r2SCAN+rVV10 run on amorphous Al68B17Ca15 oxide (remark: a learned potential made the glass) finished: material density = 2.867 g/cm3, elastic modulus (E) = 105.362 GPa, mean coordination of the cations = 4.466, average bond length = 1.871 Å, formation energy per atom = -3.137 eV atom⁻¹
r2SCAN meta-GGA run on magnesium tantalum selenide (MgTa4Se8) [P6_3/mmc] finished: worst-axis ρ0λ = 87.8 ×10⁻¹⁶ Ω m²